Computed values

1. ZnCd2CaO4 in P2/m, No. 10: DFT (r2SCAN) electron effective mass 0.25 m0
2. Ba2Sr2Bi2O in I4/mmm: r2SCAN+rVV10 electron effective mass 0.24 m0
3. ZnLuPO in R-3m, No. 166: DFT (r2SCAN) electron effective mass 0.36 m0
4. MoHgO4 in I41/a, No. 88: r2SCAN+rVV10 electron effective mass 0.57 m0
5. KTlReF6 in P-31c: DFT (r2SCAN) electron effective mass 2.40 m0
6. CeGdS3 in Pnma: DFT (r2SCAN) electron effective mass 0.58 m0
7. As2Te3O11 in P-1, No. 2: r2SCAN+rVV10 electron effective mass 1.10 m0
8. C17H12BrClN2O in P-1, No. 2: r2SCAN+rVV10 electron effective mass 24.00 m0
9. V3OF11 in P21, No. 4: r2SCAN+U+rVV10 electron effective mass 23.00 m0
10. β-TiAl2O5, +2.4% biaxial strain in the (001) plane: DFT (r2SCAN) electron effective mass 3.01 m0
11. SnLiCsS2 in C2/m, No. 12: DFT (r2SCAN) electron effective mass 0.46 m0
12. InRbS2 in C2/c, No. 15: r2SCAN+rVV10 electron effective mass 0.31 m0